Task: estimate the r2SCAN result for Ir3CoYb2 (R-3m).
Answer: magnetization 0.28 T and DOS spin polarization at EF -68 %

Q: What does DD-r2SCANH give for C4H5BrClN3 (P-1)?
A: The theoretical smallest valence-to-conduction band gap at the same k-point is 5.014 eV.

Q: What does r2SCAN give for PdIr2Mg8 (Immm)?
A: The Ir 5d orbital occupancy per atom is 8.9, the centre of gravity of the occupied Ir 5d states with respect to the Fermi energy is -2.25 eV, the Pd 4d orbital occupancy per atom is 9.7 and the centre of gravity of the occupied Pd 4d states with respect to the Fermi energy is -3.21 eV.

Task: estimate the PBEsol result for NiCoLaAs2 (I-4m2) (ε = -3% along [001], all other strain components zero).
Answer: lowest Γ-point phonon frequency excluding acoustic modes (imaginary reported as negative) 22.35 1/cm

Task: estimate the r2SCAN result for GaCuFrF6 (Imma).
Answer: mean net atomic charge of Fr from Bader analysis 0.96 e, mean net atomic charge of Cu from Bader analysis 1.46 e, mean net atomic charge of Ga from Bader analysis 2.21 e and mean net atomic charge of F from Bader analysis -0.77 e

Q: What does r2SCAN+U give for MoMn2O6 (P-1)?
A: The largest local moment is 3.31 μB, the magnetization is 0.00 T and the energy of the lowest non-ferromagnetic order relative to the ferromagnetic state is -28 meV per magnetic atom.

Task: estimate the r2SCAN result for Al4GaN5(118) (I-4m2).
Answer: surface energy 3.0 J/m^2

Q: What does r2SCAN give for Ag2RhY3 (P-3m1)?
A: The C11 is 124 GPa, the C12 is 73.4 GPa, the C13 is 61.7 GPa, the C33 is 127 GPa, the C44 is 30.9 GPa and the C14 is 0.1 GPa.

Task: estimate the r2SCAN+rVV10 result for CdCN3H6I3 (Cc).
Answer: modulus of rigidity (G) 4.4 GPa, modulus of elasticity 11.6 GPa, Poisson ratio 0.33, ρ 3.54 g/cm^3, incompressibility K 11.1 GPa and Ranganathan–Ostoja-Starzewski anisotropy index 1.6

Task: estimate the r2SCAN result for Fe4TiP2 (P42/mnm).
Answer: real part of the dielectric function at 633 nm 0.36 and imaginary part of the dielectric function at 633 nm 22

Q: What does r2SCAN give for Pt5PdFe6 (Immm)?
A: The Fe 3d partial density of states at the Fermi level per eV per Fe atom is 0.80, the Pd 4d partial density of states at the Fermi level per eV per Pd atom is 0.20 and the Pt 5d partial density of states at the Fermi level per eV per Pt atom is 0.23.

Task: estimate the r2SCAN result for Au6Zn2In (C2/m).
Answer: density of states at the Fermi level 0.27 per eV per atom